Calculated properties

r²SCAN gives half-Heusler ThNiSn an average high-frequency dielectric constant ε_∞ of 25.58.
r2SCAN+rVV10 and r2SCAN gives HgZnSe2 in Pmn21 an average high-frequency dielectric constant ε_∞ of 8.72.
r²SCAN predicts that HfSnGe2O7 in C2 has an average high-frequency dielectric constant ε_∞ of 4.14.
r²SCAN gives CuGe2P3 in Cc an average high-frequency dielectric constant ε_∞ of 15.90.